Simulation summary

GaSn$_{2}$CuO$_{4}$ (C2/m, No. 12), uniaxial [001] strain of +3%, laterally clamped by r2SCAN => calculated minimum vertical band gap 1.496 eV
La$_{4}$Sb$_{2}$AsP (P2/m, No. 10) by r2SCAN+rVV10 => formation enthalpy -1.65 eV atom⁻¹